Simulation summary

formula & symmetry & system & functional & lowest optical phonon frequency at Γ (imaginary shown as negative) [cm-1] \\
\hline
rhombohedral Ge4SSeTe2 & R3m, no. 160 & at a pressure of 1.5 GPa & DFT (PBEsol) & 41.27 \\
CuYTe$_2$O$_8$ & No. 2 & - & DFT (PBEsol) & -93.93 \\